DFT results

- YTiGe [No. 129]: GGA-PBEsol unit cell volume 122.1 Å³, number of formula units Z 2
- NaTl2NpTe4 [No. 10]: r²SCAN+rVV10 unit cell volume (8 atoms) 268.8 Å³, volume per atom 33.60 Å³
- K3Mg2F7 [No. 139]: GGA-PBEsol unit cell volume 332.6 Å³, number of atoms in the cell 24, volume per atom 13.86 Å³
- Sr5Ta4O15 [No. 164]: r²SCAN unit cell volume (Z = 1) 321.9 Å³
- NbAsSe [No. 71]: GGA-PBEsol unit cell volume (Z = 4) 220.6 Å³
- In5P3As2 [R3m]: PET-OMat-S (machine-learned potential) unit cell volume (hexagonal axes) 831.2 Å³, number of formula units Z 3
- Hf2SnGeO8 [Cmm2]: DFT-LDA unit cell volume 271.9 Å³, number of atoms in the cell 24
- RhPd4Zn5 [P4/mmm]: GGA-PBEsol unit cell volume 135.9 Å³, number of formula units Z 1
- BaLaO [No. 129]: GGA-PBEsol unit cell volume (6 atoms) 219.7 Å³
- Al5Cr3O12 [P321]: r²SCAN+U unit cell volume (Z = 2) 357.6 Å³
- cubic silicon diphosphide: r²SCAN0 unit cell volume (Z = 4) 184.0 Å³
- WPCl [P-6m2]: DFT-LDA unit cell volume (Z = 2) 98.32 Å³, volume per atom 16.39 Å³